Computed values

| Compound | Space group | System | Method | Remark | Result | expt. |
|---|---|---|---|---|---|---|
| theta-Al2O3 | - | defect pair of N substituting for O and F substituting for O | DFT-r2SCAN | - | (+2/+1) double donor level above the valence band -0.28 eV; (+1/0) donor level above the valence band 1.09 eV; (0/-2) transition level above the valence band 5.68 eV | - |
| MnSiO3 | P21/c | Si 2p3/2 core level | r2SCAN+U | - | electron binding energy with the valence band edge E_v taken as zero 102.80 eV | - |
| non-crystalline 82.4ZnO·17.6In2O3 | - | - | r2SCAN+rVV10 | a learned potential made the glass | mass density 6.03 g/cm³ | - |
| Pt27Cu5 | P4/mmm | - | DFT-r2SCAN | - | ρ 19.64 g/cm³; formation energy ΔE_cp relative to the most competing phases -1 meV/atom; cohesive energy of the solid 5.50 eV atom⁻¹; total DOS at the Fermi energy 1.06 per eV per atom | - |
| Al2F9V | P-3m1, no. 164 | - | DFT-HSE06 | - | theoretical E_g^dir 3.72 eV | - |
| TiHf3B4 | Pmm2 | - | DFT-PBEsol | - | formation enthalpy -0.78 eV atom⁻¹ | - |
| In2Mg2SSe4 | P-3m1, no. 164 | - | DFT-HSE06 | - | theoretical bandgap 1.67 eV | - |
| Ba2MgB6O12 | R-3 | F on O's site, site 18f at 0.01 0.77 0.08 | r2SCAN with HSE06 band edges | - | (+1/-1) transition level above the valence band 4.96 eV; (+1/-1) transition level below the conduction band 2.23 eV | - |
| GeLi2S4Zn | I-42m, no. 121 | - | DD-PBE0 | - | theoretical direct band gap 3.799 eV | GeLi2S4Zn (β, monoclinic, Pc): band gap = 3.49 eV |
| Pt3Sb | I4/mmm, no. 139 | - | HSE06 + spin-orbit coupling | - | undoped electrical conductivity over relaxation time along the a axis at 300 K 100 ×10¹⁸ per Ω m s; undoped electrical conductivity over relaxation time along the a axis at 600 K 100 ×10¹⁸ per Ω m s; undoped electrical conductivity over relaxation time along the a axis at 900 K 100 ×10¹⁸ per Ω m s; undoped electrical conductivity over relaxation time along the c axis at 300 K 26 ×10¹⁸ per Ω m s; undoped electrical conductivity over relaxation time along the c axis at 600 K 26 ×10¹⁸ per Ω m s; undoped electrical conductivity over relaxation time along the c axis at 900 K 26 ×10¹⁸ per Ω m s | - |
| ordered Rb2Se0.5Te0.5 | R-3m, no. 166 | (11-20) plane strained biaxially by -2.4% | DFT-PBEsol | - | ε_s 6.0 | - |
| SiTaTi | Fddd, no. 70 | - | DFT-r2SCAN | - | shear modulus G 127 GPa; elastic modulus (E) 311 GPa | - |
| La2ScY | Pmmm, no. 47 | - | DFT-r2SCAN | - | elastic constant C11 61.1 GPa; elastic constant C12 31.1 GPa; elastic constant C13 7.3 GPa; elastic constant C22 43.8 GPa; elastic constant C23 31.8 GPa; elastic constant C33 59.6 GPa | - |
| NaCuHf2Se5 | Cmcm | - | DFT-r2SCAN | - | average QTAIM charge of Na 0.88 e; average QTAIM charge of Cu 0.27 e; average QTAIM charge of Hf 2.09 e; average QTAIM charge of Se -1.07 e | - |
| zinc-blende CoN | - | - | DFT-r2SCAN | - | reflectance trough wavelength 420 nm; reflectivity at the dip wavelength 59 % | - |
| ordered Ba2AuAs0.5P0.5 | P2/m, no. 10 | - | r2SCAN+rVV10 | - | electron density-of-states effective mass 0.45 mₑ; 300 K effective density of conduction-band states N_C 7.7e+18 per cm³; splitting between the lowest and second-lowest conduction bands 0.04 eV; effective mass of holes 4.6 mₑ; valence-band density-of-states effective mass 8.5 mₑ; effective valence band density of states (300 K) 6.2e+20 per cm³ | - |
| MnAlCm3S7 | P63, no. 173 | - | DFT-r2SCAN | - | S 3p PDOS per atom integrated over occupied states 4.7; normalized first moment of the occupied S 3p projected density of states about the VBM -2.75 eV | - |
| BaCa6Sr6 | P6/mmm, no. 191 | - | DFT-r2SCAN | - | volume 53.4 Å³ per atom | - |
| Sc2SiTe | P63/mmc, no. 194 | - | DFT-r2SCAN | - | formation enthalpy -1.09 eV atom⁻¹ | - |
| C22H16N2O | P1, no. 1 | - | r2SCAN+rVV10 | - | formation enthalpy 0.01 eV atom⁻¹ | - |
| KAuI4 | P21/c | - | r2SCAN+rVV10 | - | energy separation between the two highest valence bands 0.11 eV | - |
| Ir2Ni2Rh5 | P-1, no. 2 | - | DFT-r2SCAN | - | magnetic polarization J 0.27 T; Fermi-level spin polarization 4 % | - |
| perovskite CaHfO3 | - | at a temperature of 600 K | DFT-r2SCAN | - | single-grain lattice thermal conductivity κ_l (a axis, 100 nm grain) 2.1 W m⁻¹ K⁻¹; lattice thermal conductivity κ_L of an individual 100 nm crystallite along the b axis 2.4 W m⁻¹ K⁻¹; intragrain lattice thermal conductivity along c for a grain size of 100 nm 2.3 W m⁻¹ K⁻¹ | - |
| CaO7Si2Sn | C2, no. 5 | - | r2SCAN+D3(BJ) | - | formation enthalpy -2.86 eV atom⁻¹ | - |